Calculated properties

Compound  Space group  System  Method  Remark  E_vac − E_CBM [eV]  measured
Cu2Al2Te3Se(110) surface  C2  outermost layer Cu, subsurface Te, from the bulk band edges  DFT-HSE06  -  3.38  -
Ge2SSe3  -  sheet  DFT-r2SCAN  doubtful  5.83  -
Cs4PbO4(100) surface  P2_1/c  outermost layer Cs, subsurface Cs and O, from the bulk band edges  DFT-HSE06  -  0.25  -
BaIn2Se4(010) surface  Fddd  outermost layer Se, subsurface 2 Ba, from the bulk band edges  r2SCAN+rVV10  -  2.89  -
spinel CuAl5S8(100) surface  -  outermost layer a half-occupied layer of Cu, subsurface 2 S, from the bulk band edges  DFT-HSE06  -  3.57  -
Rb8Fe2O7(100) surface  P2_1/c  outermost layer O, subsurface Rb, from the bulk band edges  DFT-HSE06  -  0.22  -
BaSr2ZnO4(130) surface  Cmcm  outermost layer a half-occupied layer of Zn, subsurface Ba, from the bulk band edges  DFT-HSE06  -  0.12  -
bixbyite In2O3  Ia-3  (110) surface, ending in In over 3 O, from the bulk band edges  DFT-r2SCAN  -  4.68  In2O3 (Ia-3): surface electron affinity 4.5 eV
Sr5SeS4  C2/m  (31-2) surface, ending in Sr5SeS4 over Sr5SeS4, from the bulk band edges  r2SCAN+rVV10  -  2.06  -
NiAs2O6(10-11) surface  P-31m  outermost layer O, subsurface O and As, from the bulk band edges  r2SCAN+U  -  4.95  -
MnV2O6(100) surface  C2/c  outermost layer O, subsurface O, V and O, from the bulk band edges  DFT-HSE06  -  5.92  -
Mg2CdSe2Te(100) surface  Cmc2_1  d_slab = 6.5 Å  HSEsol  -  3.16  -
Ag2BeGeS4  I-4  (110) surface, ending in half a plane of AgBe over S, from the bulk band edges  DFT-HSE06  -  3.77  -
LuAsO4  I41/amd  (110) surface, ending in 2 O over LuAs, from the bulk band edges  DFT-r2SCAN  -  3.85  -
Ag2CuPSe4(001) surface  I-4  outermost layer Cu (out of AgCu), subsurface 2 Se, from the bulk band edges  DFT-r2SCAN  -  4.52  -
Mo3S2Se4  -  neutral S vacancy (site 1 of 2) in a sheet, 27 atoms/cell  DFT-r2SCAN  doubtful  4.39  -
BSe  -  nanosheet, two monolayers stacked with a 180° twist, selenium over hollow sites  DFT (LDA)  -  3.34  -
Ba2Ag2CoO2Se2(103) surface  I4/mmm  outermost layer a half-occupied layer of OSe2, subsurface BaAg, from the bulk band edges  DFT-r2SCAN  -  3.51  -
Sr2PO3N(010) surface  Pnma  outermost layer O, subsurface Sr2PON, from the bulk band edges  DFT-r2SCAN  -  0.59  -
CH3CoNa3O7P2(110) surface  P2_1/m  outermost layer HO (out of NaHO2), subsurface Co, from the bulk band edges  DFT-HSE06  -  0.25  -
AgGaS2  Pna21  (100) surface, ending in S over Ag, from the bulk band edges  DFT-r2SCAN  -  4.60  -
BaIr2Si9(010) surface  C2/c  outermost layer a half-occupied layer of Si, subsurface Ba, from the bulk band edges  DFT-r2SCAN  -  4.36  -
FeSi-type RuGe(110) surface  -  outermost layer Ge, subsurface RuGe, from the bulk band edges  DFT-HSE06  -  4.40  -
Sr2LaSbO6(010) surface  P2_1/c  outermost layer O, subsurface O and SrO, from the bulk band edges  DFT-r2SCAN  -  1.46  -